First-principles data

Crystal, Space group, Functional, Bulk modulus K [GPa]
La2CdO, Cmcm, r2SCAN, 67
Na3Li2SrNbNiAs4, P1, r2SCAN+rVV10, 45